{"formula": "Mo4Al", "sg": "I4/m, no. 87", "xc": "DFT-LDA", "unit cell volume [Å³]": 149.5, "number of atoms in the cell": 10}
{"formula": "HfTi3N4", "sg": "I4/mmm", "xc": "r2SCAN meta-GGA", "conventional cell volume (16 atoms) [Å³]": 161.6}